DFT results

formula	space group	theory	result
Ti$_3$C$_2$Si	P6$_3$/mmc	PET-MAD-S 1.6 (machine-learned potential)	volume of the unit cell (12 atoms) 145.0 Å³
MoCoB	Pnma	PBE	volume of the unit cell 122.9 Å³; number of atoms in the cell 12
D03 Mg$_3$Y	-	optB88-vdW	volume of the unit cell 385.1 Å³; number of formula units Z 4
AlB2-type TiB2	P6/mmm	rVV10	volume of the unit cell (3 atoms) 25.78 Å³
mercury telluride (HgTe)	F$\bar{4}$3m	LDA	volume of the unit cell (Z = 4) 265.5 Å³
PtCoB$_2$	P2$_1$/m	PBEsol	volume of the unit cell 73.66 Å³; number of atoms in the cell 8
Fe$_{13}$V$_8$O$_{32}$	C2/m	r2SCAN	volume of the unit cell (106 atoms) 1145 Å³
AuCd2InSe4	I-42m	LDA	volume of the unit cell (16 atoms) 426.4 Å³
YPt	P6$_3$/mmc	r2SCAN	volume of the unit cell (Z = 2) 93.92 Å³
Na$_2$YAcSe$_4$	P2/m	r2SCAN+rVV10	volume of the unit cell 221.0 Å³; number of atoms in the cell 8
ZrTaHf$_2$	Fm$\bar{3}$m	PET-OMAD-S (machine-learned potential)	volume of the unit cell (Z = 4) 324.1 Å³; volume per atom 20.26 Å³
CsNaCdSe$_2$	I$\bar{4}$m2	PET-OMat-S (machine-learned potential)	volume of the unit cell 322.4 Å³; number of atoms in the cell 10
PbZrO3	P4mm	SevenNet-l3i5+D3(BJ) (machine-learned potential)	volume of the unit cell (5 atoms) 74.39 Å³
AgAuS	Ima2	vdW-DF-cx	volume of the unit cell 516.9 Å³; number of atoms in the cell 24; volume per atom 21.54 Å³
Cs2NiAs2	Cmcm	r2SCAN	volume of the unit cell 647.4 Å³; number of formula units Z 4
Tl$_2$GdInTe$_4$	I$\bar{4}$2m	r2SCAN+rVV10	volume of the unit cell (Z = 2) 530.7 Å³